DFT results

With HSE06, we obtain for lutetium pyrogermanate (Lu2Ge2O7) (space group No. 12) a computed bandgap of 5.75 eV.

With r2SCAN, we obtain for Ag4SnF10 (space group No. 87) a Curie temperature (Tc) of 56 K, a mean-field critical temperature of 188 K, a θ_CW of 188 K and a magnon band width of 348 meV.

Calculations on C5H11MnNO6 (space group No. 9) with r2SCAN+U+rVV10 yield a ΔE_hull of 120 meV atom⁻¹ and a calculated density of 1.77 g/cm3.

Calculations on Zn2SeTe (space group No. 166) with PBEsol (remark: without LO-TO splitting) yield a highest-frequency Γ mode without LO–TO splitting of 164 cm-1.

With PBEsol, we obtain for cubic antiperovskite Ca3GeO a minimum optical phonon frequency ω_min at the Γ point (imaginary modes negative) of 102.8 cm-1.

With PBEsol, we obtain for Ca3PBr3 (space group No. 221) ([001] axis strained uniaxially by -1.5%) a minimum optical phonon frequency ω_min at the Γ point (imaginary modes negative) of 33.59 cm-1, an average electronic part of the relative permittivity of 5.238 and a static refractive index n(0) averaged over directions of 2.289.

Calculations on TiIn2 (space group Cmmm) with r2SCAN yield an unscreened Drude plasma frequency ħω_p of 3.36 eV, a lowest principal unscreened plasma frequency of 2.77 eV, a lowest plasmon energy of 13.16 eV, a solar absorptivity of the opaque material of 45 %, a visible transmittance T_vis at a film thickness of 10 nm of 22 % and an energy width ΔE of the hyperbolic window of 0.00 eV.

Calculations on BaPt2InGa (space group No. 129) with r2SCAN yield a N_5d(E_F) of Ba in states/(eV·Ba atom) of 0.43, a N_5d(E_F) of Pt in states/(eV·Pt atom) of 0.30, a N_5s(E_F) of In in states/(eV·In atom) of 0.083, a N_5p(E_F) of In in states/(eV·In atom) of 0.66, a N_4s(E_F) of Ga in states/(eV·Ga atom) of 0.11 and a N_4p(E_F) of Ga in states/(eV·Ga atom) of 0.34.

Calculations on WTe2/PbI2 bilayer with r2SCAN+rVV10 yield an interlayer binding energy of 11.65 meV Å⁻² and a van der Waals gap of 3.872 Å.

Calculations on Au5Sn (space group No. 155) with PBEsol with spin–orbit coupling yield a superconducting gap Δ of 0.055 meV, a superconducting London penetration depth of 40 nm, a coherence length in the superconducting state of 2300 nm, a phonon-enhanced Sommerfeld coefficient of 6.4 mJ/(K² mol of formula units), a N(E_F) for both spins of 0.31 per eV per atom and a ħω_p of 6.0 eV.

With r2SCAN, we obtain for Y4Rh7Sn6 (space group Im-3m) a phonon energy at 50% accumulation of the 77 K electrical resistivity of 12 meV.

Calculations on WCo4Ti5 (space group No. 123) with MS-PBEl yield a computed bandgap of 0.00 eV.

With r2SCAN+rVV10, we obtain for C8H15NO6 (space group No. 1) a 2p orbital population per C atom (occupied states) of 2.6, a C 2p-band center vs. VBM (occupied states) of -4.46 eV, a 1s orbital population per H atom (occupied states) of 0.7, a H 1s-band center vs. VBM (occupied states) of -5.19 eV, a 2p orbital population per O atom (occupied states) of 4.7 and an O 2p-band center vs. VBM (occupied states) of -3.47 eV.

Calculations on α-manganese tetrafluoride (at 600 kelvin) with r2SCAN+U yield a phononic part of the thermal conductivity of 1.4 W m-1 K-1, an isotopically pure lattice thermal conductivity of 1.4 W m-1 K-1, a κ_L at 100 nm grain size of 1.3 W m-1 K-1, a lattice thermal diffusivity of 0.45 mm²/s, a C_V per unit volume of 3.19 MJ/(m³ K) and an anharmonic phonon line width in % of frequency (heat-capacity-weighted average) of 5.2.

Calculations on Ga2GeSb (space group No. 122) with r2SCAN+rVV10 yield an electric field gradient V_zz at Ga of -3.96 ×10²¹ V/m², a η_Q(Ga) of 0.81, a magnitude of the Ga quadrupole coupling constant of 16.4 MHz, a highest Ga NQR frequency of 9.03 MHz, an electric field gradient V_zz at Ge of -0.65 ×10²¹ V/m² and a η_Q(Ge) of 0.00.

Calculations on Nb4P3N (space group No. 12) with r2SCAN+rVV10 yield a calculated density of 6.73 g/cm3, a formation energy with respect to competing phases of 104 meV atom⁻¹, an atomisation energy per atom of 6.41 eV per atom and a DOS at the Fermi level of 0.24 per eV per atom.